Simulation summary

| Formula | Symmetry | Theory | Result |
|---|---|---|---|
| Pd$_2$ZrGa | Fm-3m | DFT (PBEsol) | cell volume V 258.6 Å³; number of atoms in the cell 16; volume per atom 16.16 Å³ |
| antifluorite potassium monoxide | Fm-3m | HSE06 hybrid DFT | cell volume V 260.4 Å³; number of formula units Z 4; volume per atom 21.70 Å³ |
| Tl$_4$STe | P-1 | HSE06 hybrid DFT | cell volume V 214.8 Å³; number of formula units Z 1 |
| Nb$_3$Co$_8$Al | C2/m | DFT (PBEsol) | cell volume V (24 atoms) 286.9 Å³ |
| AsSeBr | P3m1 | r2SCAN+D3(BJ) | cell volume V (Z = 1) 77.05 Å³ |
| YAu$_3$P | P4mm | rSCAN | cell volume V (5 atoms) 97.99 Å³ |
| PdCu3As2 | P-4m2 | DFT-LDA | cell volume V 83.73 Å³; number of atoms in the cell 6 |
| Na2CuBiF6 | P4/mmm | DFT (PBEsol) | cell volume V (Z = 1) 174.5 Å³ |
| LuNiAl$_4$ | Cmcm | r2SCAN meta-GGA | cell volume V 396.2 Å³; number of atoms in the cell 24; volume per atom 16.51 Å³ |
| BaCr$_2$B$_2$O$_7$ | C2 | PBE+U | cell volume V (24 atoms) 382.3 Å³ |
| Rb$_2$BiNpS$_4$ | P2/m | r2SCAN+rVV10 | cell volume V (8 atoms) 228.5 Å³ |
| Ti$_3$Zn$_2$In | P4/mmm | vdW-DF3-opt2 | cell volume V (6 atoms) 97.43 Å³ |
| Pb$_3$HfTi$_2$O$_9$ | P4/mmm | MACE-MPA-0 (machine-learned potential) | cell volume V 198.2 Å³; number of formula units Z 1; volume per atom 13.21 Å³ |
| CsRbAg2Se2 | P4mm | PET-MAD-S 1.6 (machine-learned potential) | cell volume V 178.1 Å³; number of formula units Z 1; volume per atom 29.68 Å³ |
| Tl$_2$Cu$_6$Se$_3$S | Cm | r2SCAN meta-GGA | cell volume V 463.1 Å³; number of atoms in the cell 24 |
| TiTaS | Pmmn | r2SCAN meta-GGA | cell volume V 191.6 Å³; number of formula units Z 4; volume per atom 15.97 Å³ |
| CaPdSn$_4$ | Cmcm | r2SCAN meta-GGA | cell volume V 601.1 Å³; number of atoms in the cell 24 |
| strontium hydride fluoride | P-62m | r2SCAN meta-GGA | cell volume V (9 atoms) 126.8 Å³ |
| Ba$_3$Al$_2$Ge$_2$ | Immm | r2SCAN meta-GGA | cell volume V 448.3 Å³; number of formula units Z 2; volume per atom 32.02 Å³ |
| VCu2 | I4/mmm | r2SCAN meta-GGA | cell volume V (Z = 2) 73.62 Å³ |
| HfSe$_2$O$_6$ | P2$_1$/c | SevenNet-l3i5 (machine-learned potential) | cell volume V 302.8 Å³; number of formula units Z 2 |
| PtNi$_3$Si$_4$ | R3 | MACE-MPA-0 (machine-learned potential) | cell volume V (hexagonal axes, Z = 3) 290.4 Å³ |
| Be$_2$Ag$_4$SiGeS$_8$ | Amm2 | DFT (PBEsol) | cell volume V 603.5 Å³; number of formula units Z 2 |
| NbMoS$_4$ | Pmma | rev-vdW-DF2 | cell volume V 225.7 Å³; number of atoms in the cell 12 |
| GeSi$_2$Te$_5$ | P2$_1$/c | HSE06+D3 | cell volume V 954.9 Å³; number of formula units Z 4 |
| LiCa3OsO6 | R-3c | r2SCAN+D4 | cell volume V (hexagonal axes, Z = 6) 790.7 Å³ |
| Y3Cu | P4/mmm | MACE-MPA-0 (machine-learned potential) | cell volume V 107.6 Å³; number of atoms in the cell 4 |
| CuAl$_3$ | P4/mmm | DFT (PBEsol) | cell volume V 58.77 Å³; number of atoms in the cell 4 |
| H$_4$CuO$_2$F$_2$ | C2/m | rev-vdW-DF2 | cell volume V 152.4 Å³; number of atoms in the cell 18; volume per atom 8.467 Å³ |
| Ti$_3$GaC | Pm-3m | HSE06 hybrid DFT | cell volume V (5 atoms) 70.36 Å³; volume per atom 14.07 Å³ |
| SrYZn$_2$Ga$_2$ | P-3m1 | r2SCAN meta-GGA | cell volume V (6 atoms) 134.0 Å³ |
| BaIn$_2$SiS$_6$ | Cc | r2SCAN+rVV10 | cell volume V (Z = 4) 1023 Å³; volume per atom 25.57 Å³ |